Computed values

When ordered Mg0.5Cd0.5Te (I-42d) is calculated with PET-OMat-S (machine-learned potential), the unit cell volume (16 atoms) is 566.7 Å³.
When Rb2KTlI4 (P2/m) is calculated with SevenNet-0+D3(BJ) (machine-learned potential), the volume of the conventional unit cell is 366.7 Å³ and the number of atoms in the cell is 8.
When AgZnInSe3 (P1) is calculated with PBEsol, the volume of the unit cell (6 atoms) is 153.4 Å³.
We ran GFN1-xTB (tight binding) on Si3GeSn2 (I-4m2) and found that its unit cell volume (Z = 2) is 308.9 Å³.
We ran LDA on CuAu-ordered CuInS2 (P-4m2) and found that its cell volume V (4 atoms) is 81.22 Å³.
When Al2F9Mo (P-3m1) is calculated with r2SCAN+U, the volume of the conventional unit cell is 160.6 Å³ and the number of formula units Z is 1.
When CrNiRh2 (P4/mmm) is calculated with PBEsol, the unit-cell volume is 49.50 Å³ and the number of atoms in the cell is 4.
When orthorhombic perovskite LaO3Tm is calculated with HSE06, the unit cell volume (20 atoms) is 293.6 Å³.
We ran WC on rhombohedral perovskite Br3CsGe (remark: doubtful) and found that its unit cell volume (hexagonal axes) is 493.1 Å³ and its number of atoms in the cell is 15.
We ran MACE-MPA-0 (machine-learned potential) on Al2Ga3Y (P-3m1) and found that its cell volume V is 114.7 Å³ and its number of atoms in the cell is 6.
We ran PBEsol on Si2SrY (Amm2) and found that its unit cell volume is 189.3 Å³ and its number of formula units Z is 2.
We ran r2SCAN-L on La4Se3S (Pm-3m) and found that its unit-cell volume is 220.4 Å³ and its number of formula units Z is 1.
We ran r2SCAN on AcLiO4Pb (P4/nmm) and found that its cell volume V (14 atoms) is 211.1 Å³ and its volume per atom is 15.08 Å³.
We ran PBEsol on Au4CaIn2 (I4/mmm) and found that its unit cell volume (Z = 2) is 282.8 Å³ and its volume per atom is 20.20 Å³.
We ran PBEsol on Co3Si (Pm-3m) and found that its cell volume V is 40.60 Å³ and its number of atoms in the cell is 4.
We ran MS2 on AlBN2 (R3m) and found that its volume of the conventional unit cell (hexagonal axes, Z = 3) is 97.92 Å³.
We ran r2SCAN on AgFrLi2S2 (C2/m) and found that its unit cell volume (12 atoms) is 393.4 Å³.
When AuH3Ti3 (Pm-3n) is calculated with r2SCAN, the unit cell volume (Z = 2) is 146.3 Å³ and the volume per atom is 10.45 Å³.
When RuPdAl2 (P4/mmm) is calculated with r2SCAN, the conventional cell volume (Z = 1) is 54.16 Å³.
We ran r2SCAN on SrScIn (P4/nmm) and found that its volume of the unit cell is 194.3 Å³, its number of formula units Z is 2 and its volume per atom is 32.39 Å³.
When MgNi2Ti (Fm-3m) is calculated with PBEsol, the unit cell volume is 210.5 Å³, the number of formula units Z is 4 and the volume per atom is 13.15 Å³.
When HgTe6Zn5 (Pm) is calculated with PET-OMat-S (machine-learned potential), the cell volume (12 atoms) is 368.3 Å³.
We ran r2SCAN+rVV10 on Al3InSb4 (P-4m2) and found that its unit cell volume is 487.7 Å³ and its number of formula units Z is 2.
When AgAlMo3Nb3 (Pmm2) is calculated with r2SCAN, the cell volume V (8 atoms) is 132.1 Å³.
When Ag4Zn2Ge (Cmmm) is calculated with r2SCAN, the cell volume is 242.1 Å³ and the number of formula units Z is 2.
When CdCo7O8 (P3m1) is calculated with PBEsol (remark: not the ground state), the conventional cell volume (16 atoms) is 182.8 Å³.
When Al4Fe3Mn2 (P-3m1) is calculated with r2SCAN, the volume of the conventional unit cell is 117.5 Å³ and the number of atoms in the cell is 9.
When Co2MnTi (Fm-3m) is calculated with PET-OMat-S (machine-learned potential), the cell volume (16 atoms) is 199.9 Å³.
We ran r2SCAN+rVV10 on Hf3Pd4Si4 (Immm) and found that its unit-cell volume (22 atoms) is 346.0 Å³.
We ran r2SCAN+rVV10 on WCu3As4 (Cm) and found that its volume of the unit cell (Z = 20) is 2606 Å³.
When AsC2GeZr4 (P-6m2) is calculated with PBEsol, the volume of the conventional unit cell (Z = 1) is 128.7 Å³.
We ran SevenNet-l3i5 (machine-learned potential) on HfPt2Ru2Sb4Ti3 (C2) and found that its unit cell volume is 487.1 Å³ and its number of atoms in the cell is 24.